DFT results

Within r2SCAN+rVV10, C6H8ClNO (P2_1/c, #14) is found to have an energy above the convex hull of 200 meV/atom, an energy of cohesion of 4.62 eV atom⁻¹ and a density ρ of 1.50 g/cm³. Na2RhO2F (P-3m1, #164) was studied in DFT (r2SCAN), where its energy above the convex hull equals 4 meV/atom, its energy of cohesion equals 4.24 eV atom⁻¹ and its density ρ equals 5.00 g/cm³. Sr3PrRhO6 (R-3c, #167) was studied in DFT (r2SCAN) (remark: 4f levels left out), where its energy above the convex hull equals 0.0 meV/atom and its density ρ equals 6.17 g/cm³. C16H12I2N4O2 (P-1, #2) was studied in r2SCAN+rVV10, where its energy above the convex hull equals 344 meV/atom, its energy of cohesion equals 4.99 eV atom⁻¹, its density ρ equals 2.19 g/cm³ and its ΔEf with SOC equals -0.013 eV atom⁻¹.